Computed values

| formula | space group | theory | E above hull [meV/atom] | D_calc [g/cc] |
|---|---|---|---|---|
| CeMn₂SnO₆ | R3 | r2SCAN+U | 78 | 6.01 |